1. zircon-type ZrSiO$_4$, F–N defect pair ($\mathrm{F_{O}}$–$\mathrm{N_{O}}$): r²SCAN (remark: F_O–N_O(+5) may not be converged; the host may rearrange around F_O–N_O(+5)) (+5/+2) CTL above the VBM -0.01 eV